First-principles data

Task: estimate the PBEsol result for tetragonal Ta₂TiC₃ (I4/mmm, #139).
Answer: formation energy -0.8 eV per atom

Task: estimate the r²SCAN+rVV10 with HSE06 band edges result for Sb on the Sn site in orthorhombic Ba₃SnTeS₄ (Cmcm, #63) (remark: further charges may be stable).
Answer: trap level E_t − E_v (1+/1−) 1.55 eV and trap depth E_c − E_t (1+/1−) 1.21 eV

Task: estimate the r²SCAN result for Hf2ZrN4 (I-42d).
Answer: elastic shear modulus 115 GPa and Young's modulus 291 GPa

Q: What does r²SCAN+U give for monoclinic Tl₃Mn₂CrF₉ (C2/m, #12)?
A: The largest sphere-integrated spin magnetic moment is 4.22 μ_B.